DFT results

| crystal | symmetry | method | result |
|---|---|---|---|
| Ga2NP | P-3m1 | rev-vdW-DF2 | unit-cell volume 53.30 Å³; number of atoms in the cell 4 |
| SrSbSe2F | P4/nmm | vdW-DF3-opt2 | conventional cell volume (10 atoms) 240.3 Å³ |
| HgZnSnSe3S | P1 | PET-OMAD-S (machine-learned potential) | cell volume 182.0 Å³; number of atoms in the cell 7 |
| SnGePb4 | P3m1 | PET-OMAD-S (machine-learned potential) | unit cell volume 441.7 Å³; number of formula units Z 2; volume per atom 36.81 Å³ |